First-principles data

| formula | space group | method | result |
|---|---|---|---|
| orthorhombic Fe-Ni-Pt compound FeNi₂Pt₂ | Cmmm | DFT-r2SCAN | shear modulus 88 GPa; Young's modulus 233 GPa |
| orthorhombic strontium lanthanum titanium nitride SrLa₂TiN₄ | Cmcm | DFT-r2SCAN | shear modulus 41.2 GPa; Young's modulus 109 GPa; Poisson ratio 0.32; density 5.50 g/cm³; hydrostatic bulk modulus 100 GPa; universal anisotropy index 1.2 |
| Fr4HgSb2 | R-3m | r2SCAN+rVV10 | shear modulus 4 GPa; Young's modulus 12 GPa |
| tetragonal yttrium scandium magnesium carbide Y₂ScMgC | P4/mmm | DFT-r2SCAN | shear modulus 51.0 GPa; Young's modulus 124 GPa; Poisson ratio 0.22; density 3.73 g/cm³; hydrostatic bulk modulus 74.0 GPa; universal anisotropy index 0.06 |
| tetragonal BaCuSF | P4/nmm | DFT-r2SCAN | shear modulus 30.6 GPa; Young's modulus 79.6 GPa; Poisson ratio 0.30; density 5.51 g/cm³; hydrostatic bulk modulus 66.9 GPa; universal anisotropy index 0.42 |
| tetragonal Ba-Mg-Sn compound BaMg₂Sn₂ | P4/nmm | DFT-r2SCAN | shear modulus 27.0 GPa; Young's modulus 66.5 GPa; Poisson ratio 0.23; density 4.78 g/cm³; hydrostatic bulk modulus 40.9 GPa; universal anisotropy index 0.10 |
| monoclinic scandium iridium molybdenum oxide Sc₇IrMo₈O₃₂ | P2 | r2SCAN+U | shear modulus 67 GPa; Young's modulus 180 GPa |
| cubic titanium tantalum nitride TiTa₃N₄ | Pm3̄m | DFT-r2SCAN | shear modulus 144 GPa; Young's modulus 380 GPa; Poisson ratio 0.31; density 12.9 g/cm³; hydrostatic bulk modulus 342 GPa; universal anisotropy index 2.0 |
| monoclinic C₇H₈S | P2₁/c | r2SCAN+rVV10 | shear modulus 6.0 GPa; Young's modulus 15.2 GPa; Poisson ratio 0.27; density 1.36 g/cm³; hydrostatic bulk modulus 11.1 GPa; universal anisotropy index 0.67 |
| Sc3Se4 | Cmmm | DFT-r2SCAN | shear modulus 45.5 GPa; Young's modulus 111 GPa; Poisson ratio 0.22; density 4.70 g/cm³; hydrostatic bulk modulus 65.4 GPa; universal anisotropy index 0.33 |
| PdRhTe3 | Cmc21 | DFT-r2SCAN | shear modulus 35.3 GPa; Young's modulus 94.7 GPa; Poisson ratio 0.34; density 8.42 g/cm³; hydrostatic bulk modulus 98.9 GPa; universal anisotropy index 0.05 |
| MnSbO | P4/nmm | r2SCAN+rVV10 | shear modulus 26.6 GPa; Young's modulus 70.2 GPa; Poisson ratio 0.32; density 5.50 g/cm³; hydrostatic bulk modulus 44.2 GPa; universal anisotropy index 5.6 |